{"formula": "CdGa4P4S", "sg": "R3m", "xc": "the RPA on the bulk modulus (on r2SCAN's orbitals)", "B0 (RPA) [GPa]": 85.8}